First-principles data

With PET-OMat-S+D3(BJ) (machine-learned potential), we obtain for P₂Se in P2₁/m, No. 11 a unit-cell volume (Z = 2) of 119.5 Å³ and a volume per atom of 19.92 Å³.